When orthorhombic BaSi2 (space group Pnma) is calculated with r²SCAN, the total magnetic moment per formula unit is 0.00 μB. When Sb4Te3Se3 (space group Cm) is calculated with HSE06+D3, the magnetic moment is 0.00 μB per formula unit. When BaCo2O4 (space group P21/m) is calculated with r²SCAN+U, the total magnetic moment per formula unit is 0.00 Bohr magnetons. When CuAu-type NaBi is calculated with r²SCAN, the magnetic moment is 0.00 μB per formula unit. We ran r²SCAN on α-CdSO4 and found that its total spin moment is 0.00 μB/formula unit. We ran r²SCAN on MgPdCu (space group P3) and found that its magnetic moment per formula unit is 0.00 μB. When Cu2Pd3O5 (space group P42/m) is calculated with r²SCAN+U, the total spin moment per formula unit is 0.00 μB. When LiMgAs (space group F-43m) is calculated with r²SCAN+rVV10, the total spin moment is 0.00 μB per formula unit. When Cr2NiIr (space group P4/mmm) is calculated with r²SCAN, the magnetic moment is 0.00 μB/formula unit. We ran r²SCAN on ZnSc3GaAl2O10 (space group Cm) and found that its magnetic moment per formula unit is 0.00 μB. When NaPaF6 (space group Fm-3m) is calculated with r²SCAN, the total magnetic moment per formula unit is 0.00 Bohr magnetons. When Sr15Cu8ScO24 (space group C2) is calculated with r²SCAN+U, the net magnetic moment is 1.00 μB/formula unit. We ran HSE06 on Sr2P2Se6 (space group P21/c) and found that its magnetic moment is 0.00 μB/formula unit. We ran r²SCAN on Cr2RuC (space group R3m) and found that its total magnetic moment per formula unit is 0.00 μB. When Sn9Te10 (space group P4/mmm) is calculated with r²SCAN+rVV10, the total magnetic moment is 0.00 μB per formula unit. We ran r²SCAN on YFeB2O6 (space group R-3) (remark: not the ground state) and found that its magnetic moment is 5.0 μB/formula unit. We ran r²SCAN on HfTi2Si6 (space group Cmcm) and found that its total magnetic moment per formula unit is 0.00 μB. We ran r²SCAN on K2Hg5Se6 (space group P-4m2) and found that its magnetic moment is 0.00 μB/formula unit. When YZr5N4 (space group C2/m) is calculated with r²SCAN, the total magnetic moment per formula unit is 0.00 μB. When Sc2CoAl (space group P4/mmm) is calculated with MGGAC (remark: another spin order may be lower), the net moment is 0.84 μB/formula unit. We ran LDA on CoSbO4 (space group C2/c) (remark: another spin order may be lower) and found that its total magnetic moment is 2.00 μB per formula unit. We ran r²SCAN+rVV10 on ScMnSi (space group P-62m) and found that its total spin moment per formula unit is 0.00 μB. We ran PBE on L12 FePd3 (space group Pm-3m) and found that its total spin moment per formula unit is 4.29 μB. We ran r²SCAN on Rh3CuAl2 (space group P4/mmm) and found that its total magnetic moment is 0.00 μB per formula unit.